DFT results

Cu2CdSiSe4 [Pmn21]; DFT (r2SCAN); energy difference ΔE (non-polar reference minus polar structure): 240 meV atom⁻¹